Simulation summary

Formula	System	Functional	Remark	Result
Be-for-Ga substitution at the Pt/GaN interface, Pt(001) on GaN(0001)	at a coverage of 0.71 × 10¹⁴ atoms cm⁻²	r2SCAN meta-GGA	the reference site may not be converged; an idealized interface; this method failed its lab check on Si and Ge	segregation energy (from the interior of GaN) -0.32 eV
Au(001) contact on InP(001) with In replaced by Ga at the interface	at a coverage of 0.72 × 10¹⁴ atoms cm⁻²	r2SCAN meta-GGA	an idealized interface; this method failed its lab check on Si and Ge	segregation energy (from the interior of InP) -0.01 eV; shift of the electron barrier (doped less clean) 0.00 eV